r²SCAN shifted to the HSE06 gap + SOC gives C4H8F2O6Pb2S2 (space group C2/c) a refractive index nb at 589 nm of 1.78, an index of refraction at 589 nm almost perpendicular to the ab-plane of 1.79 and a refractive index at 589 nm for light polarized at 3° to a of 1.80. r²SCAN shifted to the HSE06 gap + SOC gives Na2ZrI6 (space group R-3) a RI at 589 nm (polarization ⊥ c) of 2.39 and a refractive index nc at 589 nm of 2.45. r²SCAN shifted to the HSE06 gap gives Ca2AuO2Cl (space group R-3m) a RI at 589 nm (polarization ⊥ c) of 2.08 and a refractive index nc at 589 nm of 2.02. r²SCAN+rVV10 shifted to the HSE06 gap gives Ca4Te3Br2 (space group C2/m) a refractive index at 55° from [001] at a wavelength of 589 nm of 2.20, a refractive index at 589 nm for light polarized at 22° to a of 2.31 and a refractive index nb at 589 nm of 2.33. r²SCAN shifted to the HSE06 gap predicts that Rb2KCuO2 (space group Pnnm) has a refractive index na at 589 nm of 1.82, a refractive index nb at 589 nm of 1.87 and a refractive index nc at 589 nm of 1.84. r²SCAN+U shifted to the HSE06 gap gives K2CeInBr8 (space group P2/m) a refractive index at 589 nm for light polarized at 32° to a of 1.70, a refractive index nb at 589 nm of 1.75 and a refractive index at 35° from [001] at a wavelength of 589 nm of 1.78. r²SCAN+rVV10 shifted to the HSE06 gap gives USb2O6 (space group C2/m) a refractive index at 23° from [001] at a wavelength of 589 nm of 2.21, a refractive index at 589 nm for light polarized at 37° to a of 2.30 and a refractive index nb at 589 nm of 2.36. r²SCAN shifted to the HSE06 gap predicts that CsRh(SO4)2 (space group P-3) has a RI at 589 nm (polarization ⊥ c) of 1.79 and a refractive index nc at 589 nm of 1.78. r²SCAN+U shifted to the HSE06 gap predicts that Mg3Fe2O7 (space group Cmc21) has a refractive index na at 589 nm of 3.13, a refractive index nb at 589 nm of 3.66 and a refractive index nc at 589 nm of 5.11. r²SCAN+U shifted to the HSE06 gap gives BaV2(P2O7)2 (space group P-1) a RI at 589 nm (vibration direction 31° from b) of 1.65, a refractive index at 28° from [001] at a wavelength of 589 nm of 1.67 and a refractive index at 589 nm for light polarized at 24° to a of 1.70. r²SCAN+rVV10 shifted to the HSE06 gap predicts that β-C2H2O4 has a refractive index nb at 589 nm of 1.58, a n(589 nm) for E ⊥ bc of 1.63 and a refractive index nc at 589 nm of 1.72. r²SCAN shifted to the HSE06 gap gives CsNiH3 (space group P63/mmc) a RI at 589 nm (polarization ⊥ c) of 1.91 and a refractive index nc at 589 nm of 3.01.